| Formula | Space group | Functional | Result |
|---|---|---|---|
| Cs$_2$Cu$_2$HfSe$_4$ | C222, orthorhombic | DFT (PBEsol) | unit cell volume 493.4 Å³; number of atoms in the cell 18 |
| Zn$_2$BeS$_3$ | Cmc2$_1$, orthorhombic | r2SCAN+rVV10 | conventional cell volume (Z = 4) 420.5 Å³ |
| CaGa$_3$ | I4$_1$/amd, tetragonal | r2SCAN+rVV10 | volume of the conventional unit cell (32 atoms) 655.7 Å³ |
| Pb2MgS2Se | I4/mmm | DFT (PBEsol) | unit cell volume 289.0 Å³; number of atoms in the cell 12 |